Calculated properties

ScPd6Cu in Fm-3m by r2SCAN meta-GGA -> cell volume (32 atoms) 479.0 Å³
MoGe₂ (molybdenum digermanide) in P6₂22, #180 by HISS -> cell volume (Z = 3) 131.2 Å³
BaCu₂As₂ in P4/nmm, #129 by PET-OMat-S (machine-learned potential) -> cell volume 203.2 Å³, number of atoms in the cell 10, volume per atom 20.32 Å³
Ca₁₆BiMo₁₅O₄₈ in P1, #1 by r2SCAN+U -> cell volume (Z = 1) 975.2 Å³
B20 PtAl in P213 by r2SCAN meta-GGA -> cell volume (8 atoms) 116.1 Å³, volume per atom 14.51 Å³
LaFe₂O₆ in P3̄1m, #162 by r2SCAN meta-GGA -> cell volume 107.6 Å³, number of atoms in the cell 9, volume per atom 11.96 Å³
Au₂TcBr₆ in I4/m, #87 by r2SCAN+rVV10 -> cell volume (Z = 2) 541.4 Å³
Nb₃Co₄Ge₄ in Immm, #71 by r2SCAN meta-GGA -> cell volume (22 atoms) 302.5 Å³